At the r²SCAN level, Li9MoTc7O32 (space group Amm2) shows a cell volume of 1270 Å³ and a number of atoms in the cell of 98. At the SevenNet-0 (machine-learned potential) level, Cu2Sb-type MnAlGe (space group P4/nmm) shows a cell volume (6 atoms) of 90.33 Å³ and a volume per atom of 15.05 Å³. At the r²SCAN+rVV10 level, SnBi3 (space group Im-3m) shows a cell volume of 259.4 Å³ and a number of formula units Z of 2. At the r²SCAN level, Cu5Sn (space group F-43m, No. 216) shows a cell volume (24 atoms) of 320.9 Å³.